Calculated properties

CaSe<sub>2</sub> (calcium selenide) (Pna2<sub>1</sub>) | SevenNet-0 (machine-learned potential) | conventional cell volume 316.5 Å³ | number of atoms in the cell 12
Cs2Pt3Te4 (Fmmm) | r2SCAN+rVV10 | unit-cell volume 1187 Å³ | number of formula units Z 4 | volume per atom 32.98 Å³
LiBeN (Pbcm) | rev-vdW-DF2 | cell volume 86.76 Å³ | number of atoms in the cell 12 | volume per atom 7.230 Å³
PbHfO<sub>3</sub> (lead hafnium oxide) (Pbam) | r2SCAN meta-GGA | cell volume (Z = 8) 564.0 Å³ | volume per atom 14.10 Å³
CaHgGe (calcium mercury germanide) (P6<sub>3</sub>/mmc) | BEEF-vdW | cell volume V 155.4 Å³ | number of atoms in the cell 6 | volume per atom 25.91 Å³
Ba4AsBr5 (Immm, #71) | r2SCAN meta-GGA | unit cell volume 813.2 Å³ | number of atoms in the cell 20
Pt3SSe2Te3 (P3m1) | r2SCAN+rVV10 | conventional cell volume 203.7 Å³ | number of atoms in the cell 9
CdCu<sub>2</sub>SiSe<sub>2</sub>S<sub>2</sub> (C2) | r2SCAN+rVV10 | unit cell volume (Z = 2) 326.2 Å³ | volume per atom 20.39 Å³
CaPdBi<sub>2</sub>O<sub>6</sub> (calcium palladium bismuth oxide) (R3) | WC | unit-cell volume (hexagonal axes) 418.0 Å³ | number of formula units Z 3 | volume per atom 13.93 Å³
C<sub>13</sub>H<sub>10</sub>IN<sub>3</sub>O<sub>7</sub> (P-1) | r2SCAN+rVV10 | unit-cell volume (68 atoms) 731.7 Å³
Ag<sub>2</sub>BaGeSSe<sub>3</sub> (P1) | HSE06 hybrid DFT | conventional cell volume (Z = 1) 212.1 Å³ | volume per atom 26.51 Å³
K<sub>2</sub>Cu<sub>11</sub>S<sub>7</sub> (potassium copper sulfide) (C2) | r2SCAN meta-GGA | unit cell volume 688.4 Å³ | number of formula units Z 2